DFT results

| Formula | Space group | Theory | Remark | Result |
|---|---|---|---|---|
| In$_{3}$Al$_{2}$P$_{3}$As$_{2}$ | #160 | PET-MAD-S 1.6 (machine-learned potential) | - | cell volume (hexagonal axes) 737.9 Å³; number of formula units Z 3 |
| MoCu$_{2}$ | #139 | PET-OMat-S (machine-learned potential) | - | unit cell volume 78.81 Å³; number of formula units Z 2 |
| Cr$_{3}$As$_{2}$O$_{8}$ | #14 | PBE+U | - | unit cell volume 355.7 Å³; number of formula units Z 2 |
| K$_{2}$BiNbO$_{6}$ | #123 | GGA-PBEsol | - | volume of the unit cell 136.4 Å³; number of formula units Z 1 |
| ZrIrCoAl | F-43m | vdW-DF-cx | - | unit cell volume 237.5 Å³; number of atoms in the cell 16; volume per atom 14.84 Å³ |
| KNaTeOF$_{6}$ | #14 | r²SCAN | - | cell volume 611.2 Å³; number of formula units Z 4 |
| Sr$_{2}$MoWO$_{6}$ | #12 | PET-OMat-S (machine-learned potential) | - | unit cell volume (20 atoms) 272.8 Å³ |
| TiMoN | #129 | HISS | - | unit cell volume 68.87 Å³; number of formula units Z 2; volume per atom 11.48 Å³ |
| NiCuAl2 | P4/mmm | MACE-MPA-0 (machine-learned potential) | - | conventional cell volume (Z = 1) 49.95 Å³ |
| ScFe$_{2}$Co$_{3}$ | #191 | r²SCAN | - | volume of the conventional unit cell (6 atoms) 80.34 Å³ |
| InCdBiBr$_{2}$Cl$_{4}$ | #5 | PET-OMAD-S (machine-learned potential) | - | unit cell volume 577.9 Å³; number of formula units Z 2; volume per atom 32.10 Å³ |
| KNa$_{9}$(CN$_{2}$)$_{4}$(N$_{3}$)$_{2}$ | #123 | r²SCAN | - | volume of the conventional unit cell (28 atoms) 405.4 Å³; volume per atom 14.48 Å³ |
| tungsten trioxide (WO$_{3}$) | #63 | PBE+D3(BJ) | - | unit cell volume 261.2 Å³; number of atoms in the cell 16 |
| Nb$_{2}$VO$_{7}$ | #123 | r2SCAN+U+rVV10 | - | unit cell volume (Z = 1) 125.5 Å³; volume per atom 12.55 Å³ |
| IrCo$_{2}$AgAl$_{4}$ | #166 | MACE-MPA-0 (machine-learned potential) | - | conventional cell volume (hexagonal axes) 319.3 Å³; number of formula units Z 3 |
| SbTe | #164 | r²SCAN | - | volume of the unit cell 404.6 Å³; number of formula units Z 6 |
| Ti2TaNbC4 | P4mm | r²SCAN | - | unit-cell volume 85.70 Å³; number of atoms in the cell 8 |
| Ra4IrI4 | C2/m | r2SCAN+rVV10 | - | unit cell volume 850.0 Å³; number of atoms in the cell 18; volume per atom 47.22 Å³ |
| La$_{3}$InCu$_{4}$O$_{8}$ | #166 | r²SCAN | - | conventional cell volume (hexagonal axes, 48 atoms) 816.8 Å³ |
| Po$_{3}$TeCl$_{4}$ | #8 | optPBE-vdW | - | unit cell volume (Z = 2) 523.4 Å³; volume per atom 32.71 Å³ |
| HfZr$_{2}$TiS$_{8}$ | #21 | HSE06 | - | unit-cell volume 552.7 Å³; number of formula units Z 2 |
| Zr$_{2}$Al$_{4}$C$_{5}$ | #166 | r²SCAN | - | volume of the unit cell (hexagonal axes) 397.0 Å³; number of formula units Z 3; volume per atom 12.03 Å³ |
| MgZnPbSnTe$_{4}$ | #10 | r²SCAN | - | cell volume V (Z = 1) 233.3 Å³; volume per atom 29.16 Å³ |
| Au$_{4}$SiO$_{4}$ | #86 | SevenNet-l3i5+D3(BJ) (machine-learned potential) | doubtful: it relaxed to a cell whose proportions differ from the given one's by over 8% | cell volume (Z = 2) 259.2 Å³ |